DFT results

Crystal, Symmetry, System, experimental value, Functional, Electronic specific heat coefficient C_el/T [mJ/(mol K²)]
Co₃Mo₃Pt₂, "Pmm2, no. 25", -, -, PBEsol+DMFT, 71.056
CoCu, "R3̄m, no. 166", "(0001)-oriented surface, film thickness 16.4 Å", -, PBEsol+DMFT, 18.044
CuPdS₄V₂, "P3̄m1, no. 164", -, -, PBEsol+DMFT, 11.624
MAX-phase AlNTi₂, -, under uniaxial strain of +0.8% in the [0001] direction, "unstrained AlNTi2 (MAX phase, P63/mmc): Sommerfeld coefficient 5.92 mJ/(mol K²) (low-temperature heat capacity)", PBEsol+DMFT, 5.180
Cd₂Fe₃Si, "R3̄m, no. 166", under biaxial strain of +2.4% in the (0001) plane, -, PBEsol+DMFT, 187.44
Ni3SnN, Pm-3m, +1.5% biaxial strain in the (111) plane, -, PBEsol+DMFT, 11.330
CrIr₆Mo, "P4/mmm, no. 123", -, -, PBEsol+DMFT, 44.008
CoNiSn₄, "R3̄m, no. 166", -, -, PBEsol+DMFT, 7.218